tetragonal PbPt5P [P4/mmm], biaxial ε_∥ = +2.4%, (110) plane; HSE06 hybrid DFT; DOS near E_F (about ±0.2 eV): 0.257 states/eV per atom; total energy per atom referenced to zero strain: 20.32 meV per atom; ⟨σ_∥⟩ (tension positive): 7.916 GPa
tetragonal ordered HfPdCuIn0.5Ga0.5 [P-4m2], neutral vacancy on the Hf sublattice (14-fold site), 32-atom supercell, referenced to the pure elements; DFT-LDA (remark: doubtful: it includes the strain energy of another functional's geometry); E_form: 2.63 eV
monoclinic SbP4O12 [C2/c], 121Sb Mössbauer parameters; r2SCAN meta-GGA; isomer shift at Sb nuclei (InSb standard): -3.58 mm/s; antimony nuclear quadrupole coupling e²Qq: -1.12 mm/s; electric field gradient V_zz at Sb: 2.55 ×10²¹ V/m²; (V_xx − V_yy)/V_zz at the Sb site: 0.89
orthorhombic YGe3(010) on top of cubic CdSe(100); r²SCAN+rVV10 (remark: this method failed a lab check: work of separation); interfacial work of separation: 1.55 J m⁻²
amorphous Ge2Sb2Se4Te; r²SCAN+rVV10 (remark: a learned potential made the glass); high-frequency dielectric constant: 11.1; static dielectric constant ε_0: 21.3
HfIrCuSn [F-43m]; r²SCAN shifted to the HSE06 gap; direct optical absorption coefficient α at λ = 589 nm: 43 per μm; η_max of an ideal 0.5 μm thick solar cell (direct transitions only): 9.5 %
triclinic Sr2BaGe3S9 [P-1]; r²SCAN+rVV10; electron density-of-states effective mass: 2.7 m0; electron effective density of states (Nc) at 300 K: 1.1e+20 per cm³; E_CB2 − E_CB1: 0.01 eV; hole effective mass: 1.3 m0; valence band DOS mass: 3.6 m0; effective density of states for holes at T = 300 K: 1.7e+20 per cm³
tetragonal Si3Ge2Sn [I-4m2]; DFT (PBEsol); volume: 23.0 Å^3/atom
Ca3TeSe2 [Immm]; r²SCAN+rVV10 shifted to the HSE06 gap; theoretical absorption onset relative to the band gap: 0.70 eV; absorption threshold for vertical transitions at α = 10 μm⁻¹: 3.75 eV; direct optical absorption coefficient α at λ = 589 nm: 0.00 per μm; η_max of an ideal 0.5 μm thick solar cell (direct transitions only): 2.4 %
monoclinic InRb3S3 [C2/m]; r²SCAN+rVV10; m_e*: 0.36 m0
monoclinic Cu2Sc6O [P21/c]; r2SCAN meta-GGA; electric field gradient V_zz at Cu: 1.63 ×10²¹ V/m²; (V_xx − V_yy)/V_zz at the Cu site: 0.81; absolute value of the nuclear quadrupole coupling constant of copper: 8.69 MHz; highest ν_NQR(Cu): 4.79 MHz; electric field gradient V_zz at O: -0.24 ×10²¹ V/m²; (V_xx − V_yy)/V_zz at the O site: 0.72
monoclinic AcSeS [P21/c]; r²SCAN+rVV10; E above hull: 0.0 meV per atom; E_coh: 5.37 eV atom⁻¹; theoretical density: 7.05 g cm⁻³; SOC-corrected formation energy: -2.158 eV atom⁻¹